Se<sub>3</sub>TeZn<sub>4</sub> (space group P-43m), electrons
functional: PBEsol on HSE06 bands
high-energy cut-off of the phonon spectrum: 30 meV

MgRh<sub>3</sub>Sc<sub>2</sub> (space group P4/mmm)
functional: DFT (r2SCAN)
high-energy cut-off of the phonon spectrum: 43 meV

TiP-type HfAs (space group P63/mmc)
functional: PBEsol+SOC
high-energy cut-off of the phonon spectrum: 32 meV

GeIr<sub>2</sub>LaSi (space group I4mm)
functional: PBEsol+SOC
high-energy cut-off of the phonon spectrum: 48 meV

MoAlB MAB phase (space group Cmcm)
functional: DFT (r2SCAN)
high-energy cut-off of the phonon spectrum: 98 meV

P<sub>2</sub>Ti (space group Pnma)
functional: DFT (r2SCAN)
high-energy cut-off of the phonon spectrum: 53 meV

C14 Laves phase Re<sub>2</sub>Sc
functional: PBEsol+SOC
high-energy cut-off of the phonon spectrum: 33 meV

TiCr2 (space group Fd-3m)
functional: DFT (r2SCAN)
high-energy cut-off of the phonon spectrum: 51 meV

SV<sub>3</sub> (space group I-42m)
functional: DFT (r2SCAN)
high-energy cut-off of the phonon spectrum: 57 meV

Mn5Si3-type Zr5Si3 (space group P63/mcm)
functional: DFT (r2SCAN)
high-energy cut-off of the phonon spectrum: 46 meV

YbCd2 (space group P63/mmc)
functional: PBEsol+SOC
high-energy cut-off of the phonon spectrum: 23 meV

AlSi<sub>3</sub>Sr<sub>2</sub> (space group Imm2)
functional: DFT (r2SCAN)
high-energy cut-off of the phonon spectrum: 51 meV

InTi4N3 (space group P63/mmc)
functional: DFT (r2SCAN)
high-energy cut-off of the phonon spectrum: 75 meV

Ag<sub>2</sub>Pd<sub>3</sub>Sr (space group P6/mmm)
functional: DFT (r2SCAN)
high-energy cut-off of the phonon spectrum: 30 meV

P<sub>2</sub>Pd<sub>2</sub>Sr (space group I4/mmm)
functional: DFT (r2SCAN)
high-energy cut-off of the phonon spectrum: 47 meV

ZrTi3Sb2P2 (space group P3m1)
functional: DFT (r2SCAN)
high-energy cut-off of the phonon spectrum: 49 meV